DFT results

We ran BLYP on magnesium nickel antimonide (MgNi2Sb) (space group Immm) and found that its unit cell volume (8 atoms) is 125.1 Å³.
When the Pt-Cu compound PtCu5 (space group Pmmm) is calculated with PBE, the conventional cell volume is 76.19 Å³ and the number of atoms in the cell is 6.
When lithium calcium nitride (LiCaN) (space group Pnma) is calculated with PBEsol, the cell volume V (12 atoms) is 167.5 Å³.
When the K-Tl-Bi compound K2TlBi (space group Fm-3m) is calculated with r2SCAN+rVV10, the unit cell volume (16 atoms) is 566.6 Å³.
We ran revPBE+D3 on rock-salt CrN (space group Fm-3m) and found that its volume of the unit cell (8 atoms) is 68.00 Å³ and its volume per atom is 8.500 Å³.
We ran r2SCAN+D3(BJ) on ordered TiCl1.5Br1.5 (space group Amm2) and found that its unit-cell volume is 413.1 Å³ and its number of atoms in the cell is 16.
We ran PBE on Y2NiSiO6 (space group P4/mmm) and found that its unit cell volume (Z = 1) is 103.5 Å³.
We ran r2SCAN on In5NSb4 (space group R3m) and found that its unit cell volume (hexagonal axes) is 935.3 Å³ and its number of atoms in the cell is 30.
When the Mo-Pt-Ag-Al compound Mo12Pt2AgAl (space group P2/m) is calculated with EAM (force field), the unit-cell volume is 260.2 Å³ and the number of atoms in the cell is 16.
We ran r2SCAN on Ho2HfO2N2 (space group Pbam) and found that its unit-cell volume (14 atoms) is 181.3 Å³ and its volume per atom is 12.95 Å³.
We ran r2SCAN+U on Sr2MnV2O8(OH) (space group P21) and found that its unit cell volume is 377.7 Å³, its number of atoms in the cell is 30 and its volume per atom is 12.59 Å³.
When SbB3As4 (space group P-4m2) is calculated with BEEF-vdW, the unit cell volume (Z = 1) is 142.6 Å³.
When calcium rhodium phosphide (Ca3Rh2P2) (space group Pbcm) is calculated with r2SCAN, the unit-cell volume (Z = 4) is 554.7 Å³.
When the Nb-Mo compound Nb3Mo4 (space group C2/m) is calculated with PET-MAD-S 1.6 (machine-learned potential), the unit cell volume is 234.2 Å³ and the number of formula units Z is 2.
We ran rev-vdW-DF2 on MoO3-II (space group P21/m) and found that its conventional cell volume is 102.0 Å³ and its number of atoms in the cell is 8.
We ran SevenNet-l3i5 (machine-learned potential) on the Ca-Sc-Pt compound CaScPt2 (space group Amm2) and found that its unit cell volume is 168.0 Å³ and its number of atoms in the cell is 8.
We ran PBE on gadolinium manganese chloride (Gd2Mn2Cl) (space group R-3m) and found that its cell volume (hexagonal axes, Z = 6) is 721.2 Å³.
We ran HSE06 on the Sr-Ba-Al compound Sr2BaAl (space group P4mm) and found that its volume of the unit cell (4 atoms) is 183.1 Å³.
We ran PBEsol on Ba2BN2Br (space group R-3m) and found that its volume of the unit cell (hexagonal axes, Z = 3) is 442.7 Å³.
When the Ce-Au-In compound CeAuIn (space group P-62m) is calculated with r2SCAN, the unit-cell volume is 223.0 Å³ and the number of formula units Z is 3.
We ran PET-OMat-S (machine-learned potential) on Lu3ZrAs4 (space group Cmmm) and found that its unit cell volume is 356.7 Å³ and its number of atoms in the cell is 16.
We ran r2SCAN+rVV10 on C9H10ClN3O (space group P-1) and found that its volume of the conventional unit cell (48 atoms) is 436.3 Å³.
When mercury manganese telluride (HgMnTe2) (space group Cm) is calculated with PBEsol, the unit cell volume (8 atoms) is 253.1 Å³.
We ran r2SCAN on silver copper sulfide (AgCuS) (space group Cmcm) and found that its unit-cell volume (12 atoms) is 220.0 Å³.
When matlockite-type PbBrF is calculated with vdW-DF3-opt2, the cell volume (6 atoms) is 132.7 Å³ and the volume per atom is 22.12 Å³.
When ferroelectric LiTaO3 (space group R3c) is calculated with PET-MAD-S 1.6 (machine-learned potential), the volume of the unit cell (hexagonal axes, Z = 6) is 314.2 Å³.
When K2Mg2Si2O7 (space group P-31m) is calculated with MACE-MPA-0 (machine-learned potential), the unit cell volume (13 atoms) is 153.7 Å³ and the volume per atom is 11.82 Å³.
When KLaHf2O6 (space group Fm-3m) is calculated with SevenNet-l3i5 (machine-learned potential), the conventional cell volume is 563.7 Å³, the number of formula units Z is 4 and the volume per atom is 14.09 Å³.
When Ta2WCrN2 (space group P4mm) is calculated with r2SCAN, the conventional cell volume is 70.19 Å³ and the number of formula units Z is 1.
When ordered GaP0.5Sb0.5 (space group R3m) is calculated with PET-OMat-S (machine-learned potential), the unit cell volume (hexagonal axes, 12 atoms) is 304.2 Å³.
We ran LDA on barium zirconium tin oxide (Ba2ZrSnO6) (space group Fm-3m) and found that its unit cell volume is 560.2 Å³, its number of atoms in the cell is 40 and its volume per atom is 14.01 Å³.
We ran r2SCAN on K2Ca(HF2)4 (space group P4/nnc) and found that its unit cell volume is 370.8 Å³ and its number of formula units Z is 2.